Simulation summary

| Formula | Symmetry | Method | Result |
|---|---|---|---|
| Hf2TaFe | P4/mmm | DFT (r2SCAN) | magnetisation 0.083 T; spin polarisation at Fermi level 5 % |
| rhombohedral ScTi6Ge4 | R-3m | DFT (r2SCAN) | magnetisation 0.37 T; spin polarisation at Fermi level -32 % |
| monoclinic BePuF5 | C2/c | DFT (r2SCAN) | magnetisation 0.49 T |
| tetragonal BaSrCa2Au | P4/mmm | DFT (r2SCAN) | magnetisation 0.013 T; spin polarisation at Fermi level 0.0 % |
| orthorhombic Sc4SnBiN | Cmcm | DFT (r2SCAN) | magnetisation 0.13 T; spin polarisation at Fermi level 33 % |
| Ni2PdPt | Cmmm | DFT (r2SCAN) | magnetisation 0.55 T; spin polarisation at Fermi level -61 % |
| monoclinic FeN2Se2 | C2/m | r²SCAN+rVV10 | magnetisation 0.21 T; spin polarisation at Fermi level -37 % |
| monoclinic KSr2PuO6 | P2_1/c | DFT (r2SCAN) | magnetisation 0.071 T |
| rhombohedral Na4In3NpS8 | R-3m | DFT (r2SCAN) | magnetisation 0.13 T |
| monoclinic MnGa2AlSe6 | C2/c | DFT (r2SCAN) | magnetisation 0.21 T; spin polarisation at Fermi level 100 % |
| hexagonal Sc6RhBi2 | P-62m | DFT (r2SCAN) | magnetisation 0.18 T; spin polarisation at Fermi level 18 % |
| tetragonal Co2NiPtN | P4/mmm | DFT (r2SCAN) | magnetisation 0.97 T; spin polarisation at Fermi level -81 % |